tetragonal SiS2 (space group I-42d), Al on Si's site by the study of a defect (r2SCAN, along one configuration coordinate) → width of the acceptor-related luminescence band at room temperature 0.41 eV, Huang-Rhys factor of the defect 10.0